Calculated properties

When MnSe (space group P63mc) is calculated with r²SCAN (remark: not an altermagnet), the current spin polarization along the optimal direction is 0.00 %, the max. AM spin splitting is 0.00 eV and the mean altermagnetic spin-splitting energy ⟨ΔE⟩ is 0.000 eV.

We ran r²SCAN on tetragonal TaMn2O6 (space group P42nm) and found that its current spin polarization along the optimal direction is 0.00 %, its max. AM spin splitting is 0.00 eV, its mean altermagnetic spin-splitting energy ⟨ΔE⟩ is 0.000 eV and its stabilization energy of the best altermagnetic state over the best non-altermagnetic state is -22.1 meV per magnetic atom.